Simulation summary

According to PBEsol, orthorhombic Au1 Cs4 H3 (Pmm2) has a ΔE vs. Pmmm order of 0.000 meV atom⁻¹.